DFT results

DFT (r2SCAN) predicts that a (10-14)-oriented PrPaC2 surface (space group #166) (remark: on (10−14), next to C, Pa and Pr) has a r2SCAN activation energy for N2 dissociation from the gas phase of 0.40 eV and a dissociative chemisorption energy of N2 with fragments on neighbouring sites at the r²SCAN level of -2.28 eV.